Calculations on ordered FeGa0.2Al0.8 (P4/mmm, #123) with r2SCAN+DMFT at 600 K with a fixed double counting yield a relative change in resistivity for a tenfold reduction in the assumed scattering rate of 21 %, a thermoelectric power factor S²σ of the paramagnetic phase at 600 K from DMFT of 0.5 μW/(cm K²) and a paramagnetic DMFT electronic thermal conductivity at 600 K of 14.4 W/mK.